AlCu<sub>2</sub>GaY [Fmm2, No. 42]; PET-OMAD-S (machine-learned potential); conventional cell volume (20 atoms): 335.6 Å³; volume per atom: 16.78 Å³
CsRbPdF4 [Pmmm]; HSE06 hybrid DFT; unit cell volume: 165.4 Å³; number of atoms in the cell: 7; volume per atom: 23.63 Å³
AsB<sub>4</sub>GaSb<sub>4</sub> [Cm, No. 8]; r2SCAN meta-GGA; unit cell volume: 380.1 Å³; number of atoms in the cell: 20
Be<sub>3</sub>LaN<sub>3</sub> [Pm-3n, No. 223]; r2SCAN meta-GGA; cell volume (Z = 2): 126.7 Å³
GeHfPt [Pnma, No. 62]; HSE06 hybrid DFT; volume of the unit cell (Z = 4): 201.4 Å³
pyrite-type rhodium ditelluride; r2SCAN+rVV10; cell volume (12 atoms): 270.8 Å³
CaNiSn [P4/nmm]; r2SCAN meta-GGA; unit cell volume: 134.6 Å³; number of atoms in the cell: 6
ordered Hf<sub>0.5</sub>Zr<sub>0.5</sub>O [P-6, No. 174]; r2SCAN meta-GGA; unit cell volume: 151.4 Å³; number of atoms in the cell: 12; volume per atom: 12.62 Å³
PtS<sub>2</sub>Se<sub>2</sub>Zr [Pm, No. 6]; PBE+D3(BJ); unit cell volume: 125.7 Å³; number of atoms in the cell: 6
Br<sub>6</sub>Cs<sub>2</sub>MgMn [R-3m, No. 166]; r2SCAN+U+rVV10; conventional cell volume (hexagonal axes, 60 atoms): 1886 Å³
CsKNa<sub>2</sub>Te<sub>2</sub> [P-3m1, No. 164]; r2SCAN-L; unit cell volume: 220.3 Å³; number of atoms in the cell: 6; volume per atom: 36.72 Å³
CuK<sub>6</sub>O<sub>8</sub>Si<sub>2</sub> [P-1, No. 2]; r2SCAN+rVV10; unit cell volume: 282.0 Å³; number of atoms in the cell: 17
Ba3Sc2O7 [I4/mmm]; SCAN+rVV10; unit cell volume: 374.0 Å³; number of atoms in the cell: 24
B<sub>2</sub>MoTi<sub>2</sub> [P4/mbm, No. 127]; DFT (PBEsol); unit cell volume (10 atoms): 112.2 Å³; volume per atom: 11.22 Å³
Al<sub>20</sub>Ti<sub>2</sub>Y [Fd-3m, No. 227]; r2SCAN meta-GGA; conventional cell volume: 3091 Å³; number of formula units Z: 8
Ge<sub>3</sub>Sn<sub>2</sub> [Imma, No. 74]; r2SCAN meta-GGA; unit cell volume: 552.8 Å³; number of formula units Z: 4
AlKO<sub>4</sub>Ti [I-4, No. 82]; r2SCAN meta-GGA; unit cell volume: 243.9 Å³; number of atoms in the cell: 14
Nb7Fe6 [R-3m]; r2SCAN meta-GGA; conventional cell volume (hexagonal axes): 586.2 Å³; number of atoms in the cell: 39
IrMn<sub>2</sub>Rh [I4/mmm, No. 139]; r2SCAN meta-GGA; cell volume V: 108.4 Å³; number of formula units Z: 2
F<sub>2</sub>GeO<sub>4</sub>V<sub>2</sub> [Pnma, No. 62]; PET-OMat-S (machine-learned potential); unit cell volume (36 atoms): 435.3 Å³
C<sub>18</sub>H<sub>12</sub>N<sub>4</sub> [P-1, No. 2]; r2SCAN+D3(BJ); conventional cell volume: 357.7 Å³; number of atoms in the cell: 34
Ba2PuHfN4 [P4mm]; r2SCAN meta-GGA; volume of the conventional unit cell: 152.7 Å³; number of formula units Z: 1
LiSTeY [R-3m, No. 166]; r2SCAN meta-GGA; cell volume (hexagonal axes): 602.8 Å³; number of atoms in the cell: 24
RbSiB3 [R-3m]; r2SCAN meta-GGA; cell volume V (hexagonal axes): 414.6 Å³; number of formula units Z: 6